Calculated properties

r²SCAN run on amorphous Mg0.8Al0.2O0.67N0.29 deposited on GaN (remark: a learned potential made the glass) finished: insulator density = 2.848 g/cm³, insulator's optical permittivity = 3.447
r²SCAN run on amorphous Y0.5Zr0.5O1.5N0.17 deposited on GaN (remark: a learned potential made the glass) finished: insulator density = 5.095 g/cm³, insulator's optical permittivity = 4.337
r²SCAN run on amorphous B0.9Al0.1N1 on GaN (remark: a learned potential made the glass) finished: insulator density = 2.084 g/cm³, insulator's optical permittivity = 3.630
r²SCAN run on amorphous La0.7Ga0.3O1.5 deposited on GaAs (remark: a learned potential made the glass; this method failed its lab check) finished: insulator density = 5.766 g/cm³, insulator's optical permittivity = 3.942